Computed values

r2SCAN meta-GGA gives Sc6RuGe2 (P-62m) a conventional cell volume of 184.0 Å³ and a number of atoms in the cell of 9.
DFT (PBEsol) gives Sn2Zn2P3As (No. 5) a conventional cell volume of 366.6 Å³ and a number of formula units Z of 2.
r2SCAN+D3(BJ)+SOC gives PdHfGe (No. 62) a conventional cell volume (12 atoms) of 198.0 Å³ and a volume per atom of 16.50 Å³.
PET-OMAD-S (machine-learned potential) gives BiCuSF2 (No. 63) a conventional cell volume of 348.5 Å³ and a number of atoms in the cell of 20.
PET-OMat-S (machine-learned potential) gives BaPdInAl (R3m) a conventional cell volume (hexagonal axes) of 330.3 Å³ and a number of formula units Z of 3.
r2SCAN meta-GGA predicts that OsLiO4 (No. 13) has a conventional cell volume of 130.3 Å³ and a number of atoms in the cell of 12.
rVV10 predicts that MoTe2 (molybdenum ditelluride) (No. 187) has a conventional cell volume (Z = 3) of 246.1 Å³.
r2SCAN meta-GGA predicts that SrOsO3 (C2/m) has a conventional cell volume of 306.8 Å³, a number of formula units Z of 4 and a volume per atom of 15.34 Å³.